With r2SCAN+rVV10, we obtain for amorphous Si78C22 (2.201 g/cm3) (remark: a learned potential made the glass) a Young modulus of 120.680 GPa, a mean bond length ⟨d⟩ of 2.194 angstrom, a formation energy per atom (E_form) of 0.314 eV/atom and a pressure of -5.547 GPa.

Calculations on HfCuZn (P-62m) with PBEsol yield an electronic density of states near the Fermi level (within about 0.2 eV) of 0.664 states/eV per atom.